Calculated properties

CaAlSiN$_3$ in P2$_1$, #4 by r2SCAN -> cell volume V 140.2 Å³, number of atoms in the cell 12, volume per atom 11.68 Å³
Rb$_2$Au$_2$Ga in Cmcm, #63 by r2SCAN -> unit cell volume 665.8 Å³, number of formula units Z 4, volume per atom 33.29 Å³
SrPt3In2 in P6/mmm by HISS -> volume of the conventional unit cell 124.8 Å³, number of atoms in the cell 6, volume per atom 20.80 Å³
cadmium dolomite (MgCd(CO$_3$)$_2$) by r2SCAN -> cell volume V (hexagonal axes) 309.0 Å³, number of formula units Z 3, volume per atom 10.30 Å³